First-principles data

Crystal  Space group  Theory  Result
orthorhombic BaEr2CoO5  Immm, #71  r2SCAN  site-averaged Co spin moment (incl. induced contributions) 2.9 μB
tetragonal Cs4IrO5  I4, #79  r2SCAN  site-averaged Ir spin moment (incl. induced contributions) 3 μB